formula & symmetry & method & real part of the relative permittivity at 633 nm & imaginary dielectric function ε$_2$(633 nm) \\
\hline
LaRhGe2 & Cmcm & r²SCAN & 0.71 & 14 \\